Within r2SCAN+U, NiTiTeO₆ (P4₂nm) is found to have a total spin moment per formula unit of 0.00 μB.
Within PBEsol+SOC, W₂Co₃Pt₄ (C2/m) is found to have a total spin moment per formula unit of 2.66 μB.
Within hybrid DFT (HSE06), NaIrF6 (R-3) (remark: other calculations of this phase find no net moment) is found to have a total spin moment per formula unit of 2.0 μB.
Bi2IBr (C2/m) was studied in r2SCAN+D4, where its total spin moment per formula unit equals 0.00 μB.
Within DFT (r2SCAN), Ba₄PtO₆ (R3̄c) is found to have a total spin moment per formula unit of 0.00 μB.
Within r2SCAN+rVV10, Hf₂TcIn (Fm3̄m) is found to have a total spin moment per formula unit of 0.00 μB.
FeVSiO5 (P4122) was studied in r2SCAN+U (remark: the magnetic order is undecided), where its total spin moment per formula unit equals 0.00 μB.
Y₈InAl₂ (Immm) was studied in DFT (r2SCAN), where its total spin moment per formula unit equals 0.00 μB.